Simulation summary

According to r²SCAN, YScGa3 (space group Cmcm) has a C11 of 121 GPa, a C12 of 38.4 GPa, a C13 of 43.3 GPa, a C22 of 193 GPa, a C23 of 46.3 GPa and a C33 of 182 GPa.
According to r2SCAN with HSE06 band edges, Cl replacing O in Bi12GeO20 (space group I23, No. 197) (Wyckoff position 8c at (0.3, 0.3, 0.3), growth conditions giving the defect its lowest formation energy) (remark: further charges may be stable) has an E_form (EF at midgap) of 0.98 eV.
At the HISS level, Ba4Zr3O10 (space group I4/mmm, No. 139) (remark: without LO-TO splitting) shows an ω_max(Γ) of 724 cm^-1.
At the HSE level, Ba4Fe2S4I5 (space group I4/m, No. 87) shows a theoretical Eg of 2.47 eV.
According to HSE06+D3, C2F4 (space group P21/c) (at 4 GPa) has a lowest q = 0 optical phonon frequency ν_opt (minus sign if imaginary) of 81.63 cm^-1.
At the r²SCAN level, Cr4Ir5Zn (space group P4/mmm, No. 123) shows a formation energy per atom of -0.24 eV per atom.
According to r²SCAN, YMoSi (space group Pnma) has a ⟨V_Bader⟩(Y) of 15.1 Å³, a ⟨V_Bader⟩(Mo) of 20.3 Å³ and a ⟨V_Bader⟩(Si) of 22.1 Å³.
At the GGA-PBEsol level, K2PbCd2Te4 (space group C2/m, No. 12) shows an effective mass of electrons of 0.26 m_e.
At the SevenNet-l3i5 (machine-learned potential) level, Hf5In2Sn (space group I4/mmm, No. 139) shows a volume of 21.9 Å³ per atom.
According to r²SCAN, W2CoNi4 (space group C2/m, No. 12) has a theoretical density of 13.22 g/cm³, an E_hull (compound itself excluded from the hull) of 82 meV/atom, a cohesion energy of 5.58 eV per atom and a DOS at the Fermi level of 0.90 per eV per atom.
According to SevenNet-0 (machine-learned potential), Li2PbPH (space group Cmcm, No. 63) (remark: doubtful: it relaxed to a cell whose proportions differ from the given one's by over 8%) has a lowest q = 0 optical phonon frequency ν_opt (minus sign if imaginary) of -534.2 cm^-1.
At the r²SCAN level, TaRh2Cu (space group P4/mmm) shows a bulk elastic modulus of 251 GPa.
According to r²SCAN, Ce2AcPt4 (space group Immm) has an abs(m_spin) on Ce (SOC) of 0.70 μB.
At the r²SCAN level, Sc3Co2Cu (space group P4/mmm, No. 123) shows a lightness in the CIE L*a*b* color space of 72, a CIELAB a* (+ red, − green) of 1, a CIELAB b* of -1 and a CIELAB chroma of 1.
According to r²SCAN, Ba(IO3)2 (space group C2/c, No. 15) has an αe of 4.65, a stabilisation energy of the electron polaron of 165 meV, a Fröhlich coupling constant α for holes of 7.11 and a mean polar LO phonon energy of 34 meV.
According to GGA-PBEsol, LiTlZnSe2 (space group C2/m, No. 12) has a lowest q = 0 optical phonon frequency ν_opt (minus sign if imaginary) of 30.64 cm^-1.